We ran PBEsol on AlB3As2P2 (space group Fmm2) and found that its calculated Vickers hardness (empirical relation) is 14.31 GPa, its isotropic aggregate VP is 8.090 km/s, its shear sound speed (polycrystalline) is 4.952 km/s and its Debye temperature from elastic constants is 666.5 K.